DFT results

Formula & Space group & Case & Theory & Lowest q = 0 optical phonon frequency ν$_{opt}$ (minus sign if imaginary) [1/cm] \\
\hline
Li$_2$ScBO$_4$ & I$\bar{4}$ & - & DFT-PBEsol & 194.3 \\
In2GaAsSb2 & P-4m2 & - & DFT-PBEsol & 32.11 \\
FeSi-type ruthenium monosilicide & P2$_1$3 & -3% biaxial strain in the (111) plane, other dimensions held & DFT (r2SCAN) & 176.5 \\
CaZnAsN & P4/nmm & - & PET-OMat-S (machine-learned potential) & -89.80 \\